Compound; Space group; Method; Result
LaI2Br; Cmcm; r²SCAN+rVV10 shifted to the HSE06 gap; "refractive index at long wavelengths 2.18; electronic permittivity 4.75; refractive index at 589 nm 2.28; birefringence at long wavelengths 0.136; birefringence at 589 nm 0.169; Abbe number 16"
Li4ScOsO6; C2; r²SCAN shifted to the HSE06 gap; "refractive index at long wavelengths 2.07; electronic permittivity 4.28; refractive index at 589 nm 2.15; birefringence at long wavelengths 0.079; birefringence at 589 nm 0.090; Abbe number 14"
K2UPu2S6; C2/m; r²SCAN+rVV10 shifted to the HSE06 gap; "refractive index at long wavelengths 2.19; electronic permittivity 4.78; refractive index at 589 nm 2.34; birefringence at long wavelengths 0.357; birefringence at 589 nm 0.518; onset of direct absorption at 1 per μm 2.60 eV"
RbNaRuO4; P2_1/m; r²SCAN shifted to the HSE06 gap; "refractive index at long wavelengths 1.84; electronic permittivity 3.38; refractive index at 589 nm 1.92; birefringence at long wavelengths 0.090; birefringence at 589 nm 0.101; onset of direct absorption at 1 per μm 2.69 eV"
cubic cesium silver antimony bromide; -; r²SCAN+rVV10 shifted to the HSE06 gap; "refractive index at long wavelengths 2.27; electronic permittivity 5.15; refractive index at 589 nm 2.59; onset of direct absorption at 1 per μm 2.67 eV; calculated onset above band gap 1.18 eV; onset of direct absorption at 10 per μm 2.67 eV"
Ba3Al2(HPO3)6; R-3; r²SCAN shifted to the HSE06 gap; "refractive index at long wavelengths 1.64; electronic permittivity 2.71; refractive index at 589 nm 1.66; birefringence at long wavelengths 0.006; birefringence at 589 nm 0.006; Abbe number 70"
beta-copper tetraborate; -; r²SCAN shifted to the HSE06 gap; "refractive index at long wavelengths 1.75; electronic permittivity 3.06; refractive index at 589 nm 1.77; birefringence at long wavelengths 0.101; birefringence at 589 nm 0.117; Abbe number 57"
Zn7P10; Fdd2; r²SCAN shifted to the HSE06 gap; "refractive index at long wavelengths 3.36; electronic permittivity 11.3; refractive index at 589 nm 3.88; birefringence at long wavelengths 0.126; birefringence at 589 nm 0.189; onset of direct absorption at 1 per μm 2.43 eV"
RbBi(SCN)4; P2_12_12; r²SCAN shifted to the HSE06 gap + SOC; "refractive index at long wavelengths 2.12; electronic permittivity 4.51; refractive index at 589 nm 2.29; birefringence at long wavelengths 0.357; birefringence at 589 nm 0.466; Abbe number 7.0"
FeUCl6; C2/m; r²SCAN+U+rVV10 shifted to the HSE06 gap; "refractive index at long wavelengths 1.84; electronic permittivity 3.38; refractive index at 589 nm 1.87; birefringence at long wavelengths 0.081; birefringence at 589 nm 0.095; Abbe number 30"
SrWN3; C2/m; r²SCAN shifted to the HSE06 gap; "refractive index at long wavelengths 2.58; electronic permittivity 6.67; refractive index at 589 nm 2.96; birefringence at long wavelengths 0.440; birefringence at 589 nm 0.984; onset of direct absorption at 1 per μm 2.30 eV"
Cs2VBr5Cl; Fmm2; r²SCAN+U+rVV10 shifted to the HSE06 gap; "refractive index at long wavelengths 2.06; electronic permittivity 4.23; refractive index at 589 nm 2.58; birefringence at long wavelengths 0.049; birefringence at 589 nm 0.268; onset of direct absorption at 1 per μm 1.88 eV"
GeIrSe; P2_1/c; r²SCAN shifted to the HSE06 gap; "refractive index at long wavelengths 3.85; electronic permittivity 14.8; refractive index at 589 nm 4.83; birefringence at long wavelengths 0.324; birefringence at 589 nm 0.717; onset of direct absorption at 1 per μm 1.66 eV"
KMnPuBr6; P-31c; r²SCAN+U+rVV10 shifted to the HSE06 gap; "refractive index at long wavelengths 1.73; electronic permittivity 2.99; refractive index at 589 nm 1.76; birefringence at long wavelengths 0.036; birefringence at 589 nm 0.041; Abbe number 41"
AgAl11O17; Ama2; r²SCAN shifted to the HSE06 gap; "refractive index at long wavelengths 1.65; electronic permittivity 2.73; refractive index at 589 nm 1.67; birefringence at long wavelengths 0.010; birefringence at 589 nm 0.012; Abbe number 68"
NaCrP2S7; C2; r²SCAN shifted to the HSE06 gap; "refractive index at long wavelengths 2.26; electronic permittivity 5.09; refractive index at 589 nm 2.38; birefringence at long wavelengths 0.185; birefringence at 589 nm 0.240; Abbe number 12"
LiPbUCl6; P-31c; r²SCAN+U shifted to the HSE06 gap; "refractive index at long wavelengths 1.89; electronic permittivity 3.58; refractive index at 589 nm 1.98; birefringence at long wavelengths 0.013; birefringence at 589 nm 0.010; onset of direct absorption at 1 per μm 2.64 eV"
CsNaRuCl6; C2; r²SCAN+rVV10 shifted to the HSE06 gap; "refractive index at long wavelengths 1.79; electronic permittivity 3.21; refractive index at 589 nm 1.85; birefringence at long wavelengths 0.036; birefringence at 589 nm 0.121; onset of direct absorption at 1 per μm 1.93 eV"
Cs2Cu3SnF12; P21/c; r²SCAN shifted to the HSE06 gap; "refractive index at long wavelengths 1.47; electronic permittivity 2.17; refractive index at 589 nm 1.49; birefringence at long wavelengths 0.062; birefringence at 589 nm 0.069; Abbe number 62"
KCdCo2Cl8; P-1; r²SCAN+U+rVV10 shifted to the HSE06 gap; "refractive index at long wavelengths 3.24; electronic permittivity 10.5; refractive index at 589 nm 1.64; birefringence at long wavelengths 2.483; birefringence at 589 nm 0.258; onset of direct absorption at 1 per μm 0.42 eV"
C10H4Fe2O7S; P-1; r²SCAN+rVV10 shifted to the HSE06 gap; "refractive index at long wavelengths 1.92; electronic permittivity 3.70; refractive index at 589 nm 2.00; birefringence at long wavelengths 0.146; birefringence at 589 nm 0.185; Abbe number 16"
C14H18N2O5Zn; C2/c; r²SCAN+rVV10 shifted to the HSE06 gap; "refractive index at long wavelengths 1.74; electronic permittivity 3.03; refractive index at 589 nm 1.77; birefringence at long wavelengths 0.222; birefringence at 589 nm 0.249; Abbe number 32"
β-Co2As2O7; C2/m; r²SCAN+U shifted to the HSE06 gap; "refractive index at long wavelengths 1.86; electronic permittivity 3.45; refractive index at 589 nm 1.89; birefringence at long wavelengths 0.020; birefringence at 589 nm 0.022; Abbe number 35"
ordered KBa0.5Ca0.5Cl3; P2_1/c; r²SCAN+rVV10 shifted to the HSE06 gap; "refractive index at long wavelengths 1.62; electronic permittivity 2.62; refractive index at 589 nm 1.64; birefringence at long wavelengths 0.007; birefringence at 589 nm 0.007; Abbe number 46"
BaMgBr4; I4_1/a; r²SCAN+rVV10 shifted to the HSE06 gap; "refractive index at long wavelengths 1.79; electronic permittivity 3.20; refractive index at 589 nm 1.82; birefringence at long wavelengths 0.001; birefringence at 589 nm 0.001; Abbe number 35"
RbHgAlF6; P312; r²SCAN shifted to the HSE06 gap; "refractive index at long wavelengths 1.43; electronic permittivity 2.06; refractive index at 589 nm 1.44; birefringence at long wavelengths 0.037; birefringence at 589 nm 0.040; Abbe number 62"
rhodium vanadate (RhVO4); I4_1md; r²SCAN shifted to the HSE06 gap; "refractive index at long wavelengths 3.46; electronic permittivity 12.0; refractive index at 589 nm 5.01; birefringence at long wavelengths 0.261; birefringence at 589 nm 0.737; onset of direct absorption at 1 per μm 1.73 eV"
Ta3SI7; P3m1; r²SCAN+rVV10 shifted to the HSE06 gap; "refractive index at long wavelengths 2.85; electronic permittivity 8.13; refractive index at 589 nm 2.77; birefringence at long wavelengths 0.315; birefringence at 589 nm 0.520; onset of direct absorption at 1 per μm 1.34 eV"
Cs2AgBr7; I4/mmm; r²SCAN+rVV10 shifted to the HSE06 gap; "refractive index at long wavelengths 4.64; electronic permittivity 21.5; birefringence at long wavelengths 3.327; birefringence at 589 nm 1.167; onset of direct absorption at 1 per μm 0.50 eV"
SrPu4O12; C2/m; r²SCAN shifted to the HSE06 gap; "refractive index at long wavelengths 2.26; electronic permittivity 5.11; refractive index at 589 nm 2.81; birefringence at long wavelengths 0.295; birefringence at 589 nm 0.892; onset of direct absorption at 1 per μm 2.05 eV"
FrRb2Ag3As2; R-3m; r²SCAN+rVV10 shifted to the HSE06 gap; "refractive index at long wavelengths 2.71; electronic permittivity 7.32; refractive index at 589 nm 3.35; birefringence at long wavelengths 0.033; birefringence at 589 nm 0.231; onset of direct absorption at 1 per μm 1.84 eV"
Na2NiH4; I4/mmm; r²SCAN shifted to the HSE06 gap; "refractive index at long wavelengths 1.81; electronic permittivity 3.27; refractive index at 589 nm 1.91; birefringence at long wavelengths 0.049; birefringence at 589 nm 0.153; Abbe number 7.4"